Computed values

At the r²SCAN with HSE06 band edges level, Mg substituting for Ga in Ca₅Ga₆O₁₄ (space group Cmc2₁, No. 36) (site 8b at 0.24 0.1 0.27, in the growth that favours it most) shows a formation energy with Fermi level at valence band top (charge +2) of 1.69 eV, a formation energy with Fermi level at valence band top (charge 0) of 1.72 eV and a formation energy with Fermi level at valence band top (charge -1) of 3.23 eV.

At the r²SCAN level, ZnTeO₄ (space group Cmmm, No. 65) shows a density of 6.28 g/cm³, an energy above competing phases of 26 meV/atom and a cohesive energy of 3.74 eV/atom.

According to DD-RSH-CAM, Mg₄CdZnS₆ (space group P2/m, No. 10) (at 2 GPa) has a calculated smallest direct gap of 3.319 eV.

At the r²SCAN level, MnAuAl (space group P4/mmm, No. 123) shows a net magnetic moment of 1.22 μB per atom.

At the r²SCAN level, Co₄Mn₄Al₃SiP₄N₁₆ (space group P4̄, No. 81) shows a formation energy of -0.73 eV per atom.

At the r²SCAN with spin–orbit coupling level, Tl₂InPaF₈ (space group I4̄m2, No. 119) shows a valence spin splitting of 4 meV and a conduction spin splitting of 0.00 meV.

At the r²SCAN level, Ti₉C₆Sb₂ (space group P3̄1m, No. 162) shows a net magnetic moment of 0.00 μB per atom.

According to r²SCAN+rVV10, Ag2BeSnTe4 (space group I-42m) has a field gradient Vzz (Ag) of -4.04 ×10²¹ V/m², a field gradient's asymmetry (Ag) of 0.00, a field gradient Vzz (Be) of -0.02 ×10²¹ V/m², a field gradient Vzz (Sn) of 3.79 ×10²¹ V/m², a field gradient's asymmetry (Sn) of 0.00 and a field gradient Vzz (Te) of 45.7 ×10²¹ V/m².

At the r²SCAN level, TiV₂Pd₉ (space group P4/mmm, No. 123) shows a calculated band gap of 0.00 eV.

At the r²SCAN+rVV10 level, I4/mmm CaO2(001) on Pca21 ZrO2(100) shows a work of separation of 0.85 J/m², a shortest distance across of 2.16 Å and an interface dipole of -1.35 eV.

At the r²SCAN level, Ti₄Pt₂Zn₅ (space group P2/m, No. 10) shows a states at the Fermi level of 0.50 per eV per atom.

At the HSE level, CdIn₂GeN₄ (space group I4̄2m, No. 121) shows a calculated least direct gap of 1.15 eV and a calculated band gap with spin-orbit coupling of 1.16 eV.

According to r²SCAN, DyMn₂Co₃ (space group P6/mmm, No. 191) (remark: 4f moments left out) has a net magnetic moment of 1.86 μB per atom.

At the r²SCAN+rVV10 level, K₂TeCl₄ (space group I4/mmm, No. 139) shows a field gradient Vzz (K) of 0.21 ×10²¹ V/m², a field gradient's asymmetry (K) of 0.00, a quadrupole coupling size (K) of 0.308 MHz, a highest NQR line (K) of 0.154 MHz, a field gradient Vzz (Te) of -162 ×10²¹ V/m² and a field gradient's asymmetry (Te) of 0.00.

At the r²SCAN+U level, SrFe(CO₃)₂ (space group P1̄, No. 2) shows a nearest neighbours (C–O) of 1.28 Å, a nearest neighbours (Fe–O) of 2.07 Å and a nearest neighbours (Sr–O) of 2.53 Å.

At the r²SCAN+U level, KV(CO3)(PO4) (space group P21) shows a net magnetic moment of 0.09 μB per atom.